DFT results

| crystal | symmetry | method | result |
|---|---|---|---|
| AgAlSnTe₄ | I-4 | r2SCAN+rVV10 | volume of the conventional unit cell (14 atoms) 461.7 Å³ |
| Al₄P₂AsSb | Pmm2 | PBE | unit cell volume 189.3 Å³; number of atoms in the cell 8 |
| AgTe₂ | Pa-3 | r2SCAN+rVV10 | unit cell volume 337.1 Å³; number of atoms in the cell 12; volume per atom 28.09 Å³ |
| W₇Mo | C2/m | GFN1-xTB (tight binding) | unit cell volume 275.8 Å³; number of formula units Z 2 |
| Ag5Au | Pmmm | PBEsol | unit-cell volume (Z = 1) 100.1 Å³ |
| Zr₃S₂Se₂Te₂ | P3m1 | vdW-DF | unit-cell volume (9 atoms) 263.5 Å³ |
| KNaSbH | P3m1 | HISS | conventional cell volume 117.7 Å³; number of atoms in the cell 4; volume per atom 29.43 Å³ |
| C8H4Sb2 | P21/c | rVV10 | unit-cell volume 456.8 Å³; number of atoms in the cell 28 |